Simulation summary

We ran PBEsol+DMFT on cubic CaYRh$_4$ intermetallic (No. 216) and found that its Sommerfeld constant is 12.300 mJ/(mol K²).

We ran r²SCAN+rVV10 on monoclinic La$_4$BiAsSe$_2$ (No. 10) and found that its energy above the convex hull is 36 meV per atom, its energy of cohesion is 5.41 eV per atom, its D(E$_F$) is 0.42 per eV per atom, its bare Sommerfeld coefficient is 8.00 mJ/(mol K²), its D$_{calc}$ is 6.79 g/cm3 and its formation energy E$_f$ calculated with spin–orbit coupling (SOC) is -1.917 eV per atom.

When hexagonal diiron silicide (Fe$_2$Si) (No. 189) (under 3 GPa pressure) is calculated with PBEsol+DMFT, the Sommerfeld constant is 39.48 mJ/(mol K²).

We ran PBEsol+DMFT on orthorhombic Sc$_2$IrNi intermetallic (No. 65) and found that its Sommerfeld constant is 5.652 mJ/(mol K²).

When MgRh2Sn4 (R-3m) is calculated with DFT (r2SCAN), the energy above the convex hull is 27 meV per atom, the energy of cohesion is 4.04 eV per atom, the D(E$_F$) is 0.42 per eV per atom, the bare Sommerfeld coefficient is 6.86 mJ/(mol K²), the D$_{calc}$ is 7.64 g/cm3 and the formation energy E$_f$ calculated with spin–orbit coupling (SOC) is -0.374 eV per atom.

We ran r²SCAN+rVV10 on monoclinic Sr$_3$La$_2$YTe$_6$ (strontium lanthanum yttrium telluride) (No. 12) and found that its energy above the convex hull is 44 meV per atom, its energy of cohesion is 4.66 eV per atom, its D(E$_F$) is 0.45 per eV per atom, its bare Sommerfeld coefficient is 12.7 mJ/(mol K²), its D$_{calc}$ is 5.66 g/cm3 and its formation energy E$_f$ calculated with spin–orbit coupling (SOC) is -1.845 eV per atom.

When orthorhombic La$_2$OS$_2$ (No. 62) is calculated with DFT (r2SCAN), the molar heat capacity at constant volume at 50 K is 31.0 J/(mol K), the molar heat capacity at constant volume at 100 K is 69.5 J/(mol K), the molar heat capacity at constant volume at 200 K is 103.0 J/(mol K), the molar heat capacity at constant volume at 298 K is 113.5 J/(mol K), the molar heat capacity at constant volume at 600 K is 121.5 J/(mol K) and the molar heat capacity at constant volume at 1000 K is 123.5 J/(mol K).

When monoclinic ScHf$_5$N$_6$ (scandium hafnium nitride) (No. 12) is calculated with DFT (r2SCAN), the energy above the convex hull is 14 meV per atom, the energy of cohesion is 7.35 eV per atom, the D(E$_F$) is 0.28 per eV per atom, the bare Sommerfeld coefficient is 7.9 mJ/(mol K²), the D$_{calc}$ is 12.26 g/cm3 and the formation energy E$_f$ calculated with spin–orbit coupling (SOC) is -1.963 eV per atom.